{"compound": "tetragonal Al₅La₅MoO₁₈Sr", "space_group": "P4mm, no. 99", "method": "r2SCAN", "mean atomic volume [A^3/atom]": 11.2}
{"compound": "rhombohedral C₂Nb₂SiTa₂", "space_group": "R3m, no. 160", "system": "R3m configuration, 14% heteroatomic pairs", "method": "PBEsol", "mean atomic volume [A^3/atom]": 13.8}